compound, space group, theory, result
SiH3Cl, Cmc2_1, rVV10, unit cell volume (20 atoms) 307.9 Å³; volume per atom 15.40 Å³
V5CrMn6, Immm, r²SCAN, unit cell volume 323.0 Å³; number of atoms in the cell 24; volume per atom 13.46 Å³
Sr2RuH6, Fm-3m, r²SCAN, unit cell volume 437.4 Å³; number of formula units Z 4
CuNiF7, Imma, r²SCAN, unit cell volume 428.4 Å³; number of atoms in the cell 36; volume per atom 11.90 Å³